{"compound": "Y2Mn3CoSi4", "space_group": "P-4m2, tetragonal", "method": "DFT (LDA)", "remark": "doubtful: it includes the strain energy of another functional's geometry", "formation energy from the elements [eV atom⁻¹]": -0.69}
{"compound": "RuSi1−xAlx (x = 0.767)", "space_group": "Pm-3m, cubic", "system": "random-alloy phase", "method": "DFT (r2SCAN)", "formation energy from the elements [eV atom⁻¹]": -0.75}
{"compound": "AuGaO2", "space_group": "P63/mmc, hexagonal", "method": "r2SCANh", "formation energy from the elements [eV atom⁻¹]": -1.34}
{"compound": "CaScTiIr2", "space_group": "I-4m2, tetragonal", "method": "DFT (r2SCAN)", "formation energy from the elements [eV atom⁻¹]": -0.77}
{"compound": "FeNiP", "space_group": "P-62m, hexagonal", "method": "TPSS", "formation energy from the elements [eV atom⁻¹]": -0.48}
{"compound": "LiRa3IrO6", "space_group": "C2/c, monoclinic", "method": "DFT (r2SCAN)", "formation energy from the elements [eV atom⁻¹]": -2.14}
{"compound": "C17H13N3O2S", "space_group": "P-1, triclinic", "method": "r2SCAN+rVV10", "formation energy from the elements [eV atom⁻¹]": -0.10}
{"compound": "Ta3NbW2C3", "space_group": "P3m1, trigonal", "system": "P3m1 ordering, 12% unlike pairs", "method": "mBEEF", "remark": "doubtful: it includes the strain energy of another functional's geometry", "formation energy from the elements [eV atom⁻¹]": -0.37}
{"compound": "Sc2OsSi2", "space_group": "P4/mbm, tetragonal", "method": "DFT (r2SCAN)", "formation energy from the elements [eV atom⁻¹]": -0.86}
{"compound": "Sc2Hf2O7", "space_group": "C2/m, monoclinic", "method": "DFT (r2SCAN)", "formation energy from the elements [eV atom⁻¹]": -3.75}
{"compound": "Ag3MoO3F3", "space_group": "R3, rhombohedral", "method": "DFT (r2SCAN)", "formation energy from the elements [eV atom⁻¹]": -1.57}
{"compound": "NiIr", "space_group": "Pmma, orthorhombic", "method": "DFT (r2SCAN)", "formation energy from the elements [eV atom⁻¹]": 0.07}
{"compound": "Rb4InAsCl12", "space_group": "P4/mmm, tetragonal", "method": "r2SCAN+rVV10", "formation energy from the elements [eV atom⁻¹]": -1.65}
{"compound": "Gd3Ni3AlGa2", "space_group": "Amm2, orthorhombic", "method": "DFT-PBEsol", "formation energy from the elements [eV atom⁻¹]": -0.63}
{"compound": "Mg4LaCd", "space_group": "P4/mmm", "method": "PET-OMAD-S (machine-learned potential)", "formation energy from the elements [eV atom⁻¹]": -0.11}
{"compound": "MgSiCO5", "space_group": "Pmmn, orthorhombic", "method": "r2SCAN+rVV10", "formation energy from the elements [eV atom⁻¹]": -2.36}
{"compound": "FeInZr2AsO5", "space_group": "P21/c, monoclinic", "method": "DFT (r2SCAN)", "formation energy from the elements [eV atom⁻¹]": -2.52}
{"compound": "Bi2GeO5", "space_group": "Cmc21", "method": "DFT (r2SCAN)", "formation energy from the elements [eV atom⁻¹]": -1.53}
{"compound": "CsZnP3O9", "space_group": "R3", "method": "DFT (r2SCAN)", "formation energy from the elements [eV atom⁻¹]": -2.31}
{"compound": "GaAs", "experiment": "formation enthalpy -71 kJ/mol (298 K)", "method": "HSE06+D3", "formation energy from the elements [eV atom⁻¹]": -0.42}
{"compound": "K2NiRh2O6", "space_group": "C2/m, monoclinic", "method": "r2SCAN+U", "formation energy from the elements [eV atom⁻¹]": -1.29}
{"compound": "MgCuO2", "space_group": "P4/mmm, tetragonal", "method": "BLYP", "formation energy from the elements [eV atom⁻¹]": -1.52}
{"compound": "EuY2S4", "space_group": "Pnma, orthorhombic", "method": "DFT (r2SCAN)", "formation energy from the elements [eV atom⁻¹]": -2.45}
{"compound": "ordered MoSSe0.5Te0.5", "space_group": "Pm, monoclinic", "system": "2D sheet, number of layers: 1", "method": "MACE-MPA-0+D3(BJ) (machine-learned potential)", "formation energy from the elements [eV atom⁻¹]": -0.60}